DFT results

| formula | space group | method | ΔH_mix relative to CsCdAs (P4/nmm) and CsZnAs (P4/nmm) [meV atom⁻¹] |
|---|---|---|---|
| Cs4ZnCd3As4 | I-42m | HSE06 | 7.546 |